Formula  Space group  Case  Method  Result
Zn4GeO6  #122  temperature: 300, bands: hse06, carriers: electrons, doping: 19  AMSET (r²SCAN's bands fitted to HSE06's, without spin-orbit coupling)  Seebeck coefficient calculated with AMSET at 300 K and an electron concentration of 10¹⁹ cm⁻³ -143 μV/K; n-type PF_max at 300 K calculated with AMSET 3.6 μW/(cm K²); n-type PF_max at 300 K (AMSET, best axis) 3.7 μW/(cm K²); n-type power factor anisotropy at 300 K (AMSET, best-axis peak over worst-axis value at the same doping) 1.0; ZT at optimal n-type doping (T = 300 K, assumed κL) 0.09
Si(111) contacted by IrSi, with interfacial F  -  -  r2SCAN  specific interface energy γi -0.33 J/m2